First-principles data

Crystal	Space group	Functional	Result
GaAl2SbAs2	I-4m2	LDA	unit cell volume (12 atoms) 291.2 Å³
Na3Cu3P2Se2S6	P1	MACE-MPA-0 (machine-learned potential)	unit cell volume (Z = 1) 344.9 Å³; volume per atom 21.56 Å³
CdSnO2	P4/nmm	LDA	unit cell volume 119.6 Å³; number of atoms in the cell 8; volume per atom 14.95 Å³
TiPt4Cu	F-43m	MACE-MPA-0 (machine-learned potential)	unit-cell volume 394.1 Å³; number of atoms in the cell 24
Hf2ZrN	Immm	r2SCAN	unit cell volume (Z = 2) 141.4 Å³
ReOs	P-6m2	PBE	volume of the unit cell 29.16 Å³; number of atoms in the cell 2
phosphorus mononitride	P1	rev-vdW-DF2	volume of the conventional unit cell 82.12 Å³; number of formula units Z 2; volume per atom 20.53 Å³
Hf4BCS2	P2/m	r2SCAN	unit cell volume (8 atoms) 123.5 Å³
3R-WS2	R3m	PBE+D3(BJ)	unit cell volume (hexagonal axes) 156.2 Å³; number of atoms in the cell 9
Pd2Co3Ni2	R3m	MACE-MPA-0 (machine-learned potential)	unit cell volume (hexagonal axes) 261.6 Å³; number of atoms in the cell 21
SrGeBr6	Fm-3m	r2SCAN	unit-cell volume 1338 Å³; number of formula units Z 4; volume per atom 41.81 Å³
pyrochlore lutetium titanate	Fd-3m	MACE-MPA-0 (machine-learned potential)	cell volume (88 atoms) 1010 Å³